| Compound | Space group | Theory | Field gradient Vzz (Mg) [×10²¹ V/m²] | Field gradient Vzz (Ga) [×10²¹ V/m²] | Field gradient's asymmetry (Ga) | Quadrupole coupling size (Ga) [MHz] | Highest NQR line (Ga) [MHz] | Field gradient Vzz (Al) [×10²¹ V/m²] |
|---|---|---|---|---|---|---|---|---|
| Mg-Ga-Al compound MgGa2Al2 | I4/mmm, #139 | r2SCAN meta-GGA | -0.02 | -2.68 | 0.00 | 11.1 | 5.54 | -0.32 |